Simulation summary

tetragonal CaGaSiZn2 (I4mm), at the lattice parameters of SrZn2GaSi / TM / density of states within about 0.2 eV of the Fermi level: 0.225 states/eV per atom